Calculated properties

trigonal Cd2HgSeTe2 in P3m1 | PET-OMAD-S (machine-learned potential) | unit-cell volume 193.8 Å³ | number of formula units Z 1
monoclinic NaBiS2 in C2/m | r2SCAN+rVV10 | unit-cell volume 1300 Å³ | number of formula units Z 14
TmRu3B2 in P6/mmm | DFT-r2SCAN | unit-cell volume 77.28 Å³ | number of atoms in the cell 6 | volume per atom 12.88 Å³
orthorhombic Sr3PtAl2InSn2 in Amm2 | DFT-r2SCAN | unit-cell volume (Z = 2) 469.5 Å³ | volume per atom 26.08 Å³
Sc2AlN3 in Immm | DFT-PBEsol | unit-cell volume (Z = 2) 123.9 Å³
BeZn2TeSe2 in Cm | DFT-r2SCAN | unit-cell volume (Z = 4) 545.2 Å³
orthorhombic AuAg2 in Immm | DFT-PBEsol | unit-cell volume 100.2 Å³ | number of formula units Z 2
Mn3FeGe2 in Amm2 | r2SCAN+rVV10 | unit-cell volume (12 atoms) 163.9 Å³
monoclinic RuRhTe4 in P2_1/c | DFT-PBEsol | unit-cell volume (12 atoms) 262.2 Å³
tetragonal CaCu2As2 in P4/nmm | vdW-DF3-opt2 | unit-cell volume 176.4 Å³ | number of formula units Z 2 | volume per atom 17.64 Å³
rhombohedral Sb2Sc2Se3Te3 in R3m | rev-vdW-DF2 | unit-cell volume (hexagonal axes) 835.4 Å³ | number of formula units Z 3
rhombohedral YTi2Co9 in R-3m | DFT-r2SCAN | unit-cell volume (hexagonal axes, 36 atoms) 467.3 Å³ | volume per atom 12.98 Å³
tetragonal La2Mn3AuSi4 in P-4m2 | DFT (LDA) | unit-cell volume 167.1 Å³ | number of atoms in the cell 10
orthorhombic BeTe in Pnnm | r2SCAN+rVV10 | unit-cell volume (8 atoms) 187.5 Å³
Sc2GeTe in R3m | r2SCAN+rVV10 | unit-cell volume (hexagonal axes, Z = 3) 280.3 Å³ | volume per atom 23.36 Å³
trigonal Zr3Te2S4 in P3m1 | r2SCAN+rVV10 | unit-cell volume 229.5 Å³ | number of formula units Z 1
monoclinic SrCaYAgSe4 in P2/m | PET-OMAD-S (machine-learned potential) | unit-cell volume (Z = 1) 202.4 Å³
CaMg6ZrB4 in P3m1 | DFT-PBEsol | unit-cell volume (12 atoms) 200.3 Å³ | volume per atom 16.69 Å³
monoclinic Ag2CO3 in P2_1/m | DFT-PBEsol (remark: doubtful: it relaxed to a cell whose proportions differ from the given one's by over 8%) | unit-cell volume 147.7 Å³ | number of formula units Z 2
trigonal Cs6Po2O in P-3m1 | r2SCAN+rVV10 | unit-cell volume 386.6 Å³ | number of formula units Z 1
hexagonal MgTe in P6_422 | DFT-PBEsol | unit-cell volume (Z = 3) 176.5 Å³ | volume per atom 29.41 Å³
orthorhombic MgGeCS in Pmm2 | PET-MAD-S 1.6 (machine-learned potential) | unit-cell volume 67.15 Å³ | number of atoms in the cell 4
cubic CuO in F-43m | DFT (LDA) | unit-cell volume 85.30 Å³ | number of atoms in the cell 8
half-Heusler NiScSb | DFT-PBEsol | unit-cell volume (Z = 4) 218.9 Å³